Hf4PtZn in C2/m / GGA-PBEsol / unit cell volume: 227.9 Å³ / number of formula units Z: 2